{"formula": "C10H30N4NiO6", "sg": "P-1, No. 2", "xc": "r²SCAN+rVV10", "modulus of rigidity (G) [GPa]": 5.8, "Young's modulus of elasticity [GPa]": 15.3, "ν": 0.33, "mass density [g cm⁻³]": 1.52, "bulk modulus −V(∂P/∂V) [GPa]": 14.9, "universal elastic anisotropy index": 2.6}
{"formula": "BaSrZn2F8", "sg": "I-4, No. 82", "xc": "DFT (r2SCAN)", "modulus of rigidity (G) [GPa]": 17.4, "Young's modulus of elasticity [GPa]": 47.8, "ν": 0.37, "mass density [g cm⁻³]": 4.54, "bulk modulus −V(∂P/∂V) [GPa]": 61.1, "universal elastic anisotropy index": 1.2}
{"formula": "Na3TbMo2O6", "sg": "C2/m, No. 12", "xc": "r²SCAN+U", "modulus of rigidity (G) [GPa]": 58.2, "Young's modulus of elasticity [GPa]": 147, "ν": 0.26, "mass density [g cm⁻³]": 5.75, "bulk modulus −V(∂P/∂V) [GPa]": 100, "universal elastic anisotropy index": 0.21}
{"formula": "MgHg2CdTe4", "sg": "I-42m, No. 121", "xc": "r²SCAN+rVV10", "modulus of rigidity (G) [GPa]": 13.2, "Young's modulus of elasticity [GPa]": 35.8, "ν": 0.36, "mass density [g cm⁻³]": 6.33, "bulk modulus −V(∂P/∂V) [GPa]": 41.6, "universal elastic anisotropy index": 1.1}
{"formula": "YMg2Al5", "sg": "I4/mmm, No. 139", "xc": "DFT (r2SCAN)", "modulus of rigidity (G) [GPa]": 44.4, "Young's modulus of elasticity [GPa]": 110, "ν": 0.23, "mass density [g cm⁻³]": 2.96, "bulk modulus −V(∂P/∂V) [GPa]": 68.6, "universal elastic anisotropy index": 0.55}
{"formula": "SrY2Se3", "sg": "Immm", "xc": "r²SCAN+rVV10", "modulus of rigidity (G) [GPa]": 41.2, "Young's modulus of elasticity [GPa]": 104, "ν": 0.26, "mass density [g cm⁻³]": 5.48, "bulk modulus −V(∂P/∂V) [GPa]": 72.0, "universal elastic anisotropy index": 1.9}
{"formula": "Cu3MnCr4O12", "sg": "Im-3, No. 204", "xc": "DFT (r2SCAN)", "modulus of rigidity (G) [GPa]": 110, "Young's modulus of elasticity [GPa]": 284}
{"formula": "Cu3AlS4", "sg": "I-42m, No. 121", "xc": "DFT (r2SCAN)", "modulus of rigidity (G) [GPa]": 23, "Young's modulus of elasticity [GPa]": 63}
{"formula": "Zr3Co5Si", "sg": "P-3m1, No. 164", "xc": "DFT (r2SCAN)", "modulus of rigidity (G) [GPa]": 87, "Young's modulus of elasticity [GPa]": 224}
{"formula": "La8As3PSe4", "sg": "R-3m, No. 166", "xc": "r²SCAN+rVV10", "modulus of rigidity (G) [GPa]": 42.1, "Young's modulus of elasticity [GPa]": 106, "ν": 0.26, "mass density [g cm⁻³]": 6.12, "bulk modulus −V(∂P/∂V) [GPa]": 74.2, "universal elastic anisotropy index": 1.4}
{"formula": "zinc molybdenum oxide", "sg": "P2/c, No. 13", "xc": "r²SCAN+U+rVV10", "modulus of rigidity (G) [GPa]": 47, "Young's modulus of elasticity [GPa]": 127}
{"formula": "Sr5Ca5Mg2", "sg": "C2/m, No. 12", "xc": "DFT (r2SCAN)", "modulus of rigidity (G) [GPa]": 7.1, "Young's modulus of elasticity [GPa]": 18.5, "ν": 0.30, "mass density [g cm⁻³]": 2.14, "bulk modulus −V(∂P/∂V) [GPa]": 15.6, "universal elastic anisotropy index": 4.1}